compound & space group & method & result \\
\hline
Zr3Ni2Ga4 & C2/m & r²SCAN & shortest Ni–Ga distance 2.34 angstrom; shortest Zr–Ni distance 2.71 angstrom; shortest Zr–Ga distance 2.84 angstrom \\
CoS2 & C2/m, #12 & r²SCAN & shortest Co–S distance 2.21 angstrom; closest S–S contact distance 2.21 angstrom \\
Zr2Nb2Au & I4/mmm, #139 & r²SCAN & closest Nb–Nb contact distance 2.84 angstrom; shortest Zr–Au distance 2.97 angstrom \\
WCrRhIr & Pmmm, #47 & r²SCAN & shortest Cr–Rh distance 2.69 angstrom; shortest W–Ir distance 2.69 angstrom \\
Sc4RuGa3 & Pmm2, #25 & r²SCAN & closest Ga–Ga contact distance 2.63 angstrom; shortest Ru–Ga distance 2.63 angstrom; shortest Sc–Ru distance 2.67 angstrom; shortest Sc–Ga distance 2.78 angstrom \\
SrCdIn2Cl6 & P4mm & r²SCAN+rVV10 & shortest Cd–Cl distance 2.46 angstrom; shortest Sr–Cl distance 2.76 angstrom; shortest In–Cl distance 3.18 angstrom \\
Cs2NaInBi2 & Ibam, #72 & r²SCAN+rVV10 & shortest In–Bi distance 3.00 angstrom; shortest Na–Bi distance 3.26 angstrom; shortest Cs–Bi distance 3.86 angstrom \\
Nb2Ni9Pd & P4/mmm, #123 & r²SCAN & shortest Nb–Ni distance 2.49 angstrom; closest Ni–Ni contact distance 2.54 angstrom; shortest Ni–Pd distance 2.57 angstrom \\
MnSn2SbSe5 & Cmc21 & r²SCAN+rVV10 & shortest Mn–Se distance 2.46 angstrom; shortest Sb–Se distance 2.64 angstrom; shortest Sn–Se distance 2.77 angstrom \\
Y2Pt3Al4Si & P-4m2, #115 & r²SCAN & shortest Pt–Al distance 2.42 angstrom; shortest Al–Si distance 2.53 angstrom; shortest Y–Al distance 3.17 angstrom \\
Na2ZnGeSe4 & I-4, #82 & r²SCAN+rVV10 & shortest Ge–Se distance 2.36 angstrom; shortest Zn–Se distance 2.43 angstrom; shortest Na–Se distance 2.83 angstrom \\
CuMoTeO6 & P2_12_12, #18 & r²SCAN+rVV10 & shortest Mo–O distance 1.71 angstrom; shortest Te–O distance 1.90 angstrom; shortest Cu–O distance 1.93 angstrom \\